Calculated properties

* MnGa2O4 (Imma): HSE06 max. abs. magnetic moment per Mn atom (within atomic spheres) 4.18 μ_B [observed: MnGa2O4 (cubic, Fd-3m): ordered moment = 3.6 μB (for Mn, 4.2 K)]